Calculated properties

Task: estimate the r2SCAN+U result for O'3-NaNiO2 (T = 600 K).
Answer: median phonon group velocity (heat-carrying modes, minimum-κ direction) 2.4 km/s and κ-weighted median phonon lifetime for transport along the least conductive direction 3.7 ps